Computed values

1. BiSiTe3 in R-3, No. 148, T = 600 K: r2SCAN+rVV10 lattice thermal conductivity along the a axis 1.4 W/(m·K), κL along b 1.4 W/(m·K), κ_lat (c axis) 0.40 W/(m·K)
2. Sr3RuO6 in P21/c, No. 14: r²SCAN (remark: the magnetic order is undecided) net spin moment 0.20 μB/atom
3. (001) AuCuIn surface in I4/mmm, No. 139, thickness t = 6.8 Å: rMS-RPBEl (remark: doubtful: it includes the strain energy of another functional's geometry) surface energy σ 0.67 J m-2
4. Y3RhPt2InSn2 in Amm2: r²SCAN L* 75, colour parameter a* -1, CIELAB b* (+ yellow, − blue) 0.00, CIELAB chroma C* 1
5. La2CdCu in Amm2, No. 38: r2SCAN+D3(BJ)-ATM+SOC ΔEf -0.16 eV/atom
6. Sm2Mn3Sb4S12 in C2/m, No. 12: r²SCAN ΔEf -1.03 eV/atom
7. LiBaUN3 in P21/m: r²SCAN hole effective mass along a direction 9° from [101] 0.98 mₑ, hole effective mass along a direction 8° from [10−1] 3.0 mₑ, hole effective mass along the b axis 4.3 mₑ
8. amorphous Si0.62Ba0.38O1.62: r2SCAN+rVV10 (remark: a learned potential made the glass) volumetric mass density 3.84 g/cm³
9. La2Ir4AsP3 in P-4m2, No. 115: r²SCAN magnitude of the As quadrupole coupling constant 49.4 MHz, highest pure quadrupole resonance frequency of arsenic 24.7 MHz
10. chromium(II) pyrophosphate in P21/c, No. 14: r²SCAN (remark: doubtful) directional harmonic mean hole mass ⟨1/mh*⟩⁻¹ 6.530 mₑ
11. C16H19N2Sb in P-1, No. 2: r2SCAN+rVV10 average Bader volume per N atom 14.3 Å3, average Bader volume per H atom 6.7 Å3, average Bader volume per C atom 10.2 Å3, average Bader volume per Sb atom 25.9 Å3
12. KTlO2 in R-3m, (10-11) surface, ending in half a plane of K over O: r²SCAN change in distance of the outermost K atoms from the slab midplane on relaxation 0.19 Å
13. Ti4VCo5 in P4/mmm, No. 123: r²SCAN bulk modulus 169 GPa
14. Nb2Cu in P63/mmc, No. 194: r²SCAN cell volume per atom 16.0 Å³/atom
15. SrCaCuGe2Si in Fmmm: r²SCAN magnitude of the Ca quadrupole coupling constant 0.222 MHz, highest pure quadrupole resonance frequency of calcium 0.047 MHz, EFG Vzz (Cu) 4.55 ×10²¹ V/m², Cu-site field-gradient asymmetry parameter 0.20, magnitude of the Cu quadrupole coupling constant 24.2 MHz, highest pure quadrupole resonance frequency of copper 12.2 MHz
16. CaRuF6 in R-3, No. 148: r²SCAN elastic tensor component C15 -6.3 GPa
17. thallium bismuth ditelluride in R-3m, No. 166, Ni-on-Bi substitution, optimal growth conditions for forming the defect: r2SCAN+rVV10 with HSE06 band edges (remark: further charges may be stable) formation energy with the Fermi level at midgap 0.88 eV
18. CaPd4Al8 in I4/mmm: r²SCAN L* 77, colour parameter a* 1, CIELAB b* (+ yellow, − blue) -1, CIELAB chroma C* 1
19. WSeS on Mo0.5W0.5S2: r2SCAN+rVV10 with HSE06 band edges (remark: this method failed a lab check: barrier for holes) valence band offset (Mo0.5W0.5S2 relative to WSeS) -0.145 eV
20. Cs4MnF6 in R-3c, No. 167: r2SCAN+U VB1–VB2 splitting in the spin channel of the VBM 0.00 eV, energy distance to the opposite-spin VBM 2.45 eV
21. Sr2Ca6RhAu in Fm-3m: r²SCAN EFG Vzz (Sr) 0.00 ×10²¹ V/m², EFG Vzz (Ca) -3.78 ×10²¹ V/m², Ca-site field-gradient asymmetry parameter 0.00, magnitude of the Ca quadrupole coupling constant 3.73 MHz, highest pure quadrupole resonance frequency of calcium 0.799 MHz, EFG Vzz (Rh) 0.00 ×10²¹ V/m²
22. Na3PO3Se in R3c, No. 161: r²SCAN electron effective mass m* 0.39 mₑ
23. CaCo3V4O12 in P1, No. 1: r2SCAN+U shifted to the HSE06 gap calculated onset energy in excess of the band gap Eg 0.17 eV, direct absorption edge (α = 10 μm⁻¹) 2.59 eV, direct absorption coefficient at 589 nm 0.00 per μm, ideal solar cell efficiency η (thickness L = 0.5 μm, direct absorption) 13.7 %
24. LaSc3Fe in Pm-3m, No. 221: r²SCAN largest sphere-integrated spin magnetisation 0.86 μB
25. ScSnTaO6 in P42nm, No. 102: r2SCAN + spin-orbit coupling spin splitting of the valence band 0.00 meV, spin-splitting energy ΔE (CB) 0.00 meV
26. LiAg3O2 in Ibam, No. 72: r²SCAN rms displacement of Li along the a axis at 298 K 0.126 Å, √⟨u_b²⟩ of Li at 298 K 0.117 Å, rms thermal displacement of Li atoms parallel to c at 298 K 0.123 Å, rms displacement of Ag along the a axis at 298 K 0.124 Å, √⟨u_b²⟩ of Ag at 298 K 0.126 Å, rms thermal displacement of Ag atoms parallel to c at 298 K 0.104 Å
27. NdPaC2 in R-3m: HSE06 cell volume per atom 17.5 Å³/atom
28. PbBi2S4 in Pnma, No. 62: r²SCAN formation energy E_f of the most favorable swap defect between two different elements 0.21 eV
29. YSnF7 in P21: r²SCAN phonon cutoff frequency 654 1/cm, highest LO phonon frequency at Γ 646 1/cm
30. V2Ni6Pd in C2/m: r²SCAN absorption cross section per unit volume of a small sphere in water from 400 to 700 nm 7.7 μm²/μm³, absorption cross section per unit volume of a small sphere in water from 700 to 1350 nm 2.4 μm²/μm³
31. Cs3Sc2CrTe6 in C2/m: r2SCAN+rVV10 energy above the ground-state hull 21 meV/atom, cohesion energy 3.70 eV/atom, crystal density 5.25 g/cm³, spin-orbit-corrected formation energy per atom -1.230 eV/atom
32. Sc5Rh2 in C2/c, No. 15: r²SCAN elastic tensor component C46 -5.9 GPa